First-principles data

Q: What does vdW-DF2 give for the (100) surface of Sc2Co2Zn (Immm) (5.9 Å film) (remark: doubtful: it includes the strain energy of another functional's geometry)?
A: The surface energy is 1.60 J m-2.

Q: What does r2SCAN meta-GGA give for a trigonal Li2Ga2Nb2O9(10-10) slab (P-3c1)?
A: The surface energy is 1.04 J m-2.

Q: What does r2SCAN meta-GGA give for a monoclinic Sr2Bi2O5(100) slab (P21/m) (top layer O, then Bi)?
A: The surface energy is 0.18 J m-2.

Task: estimate the DFT (PBEsol) result for the (11-20) surface of MgTlO6I (P312) (5.2 Å film).
Answer: surface energy 0.96 J m-2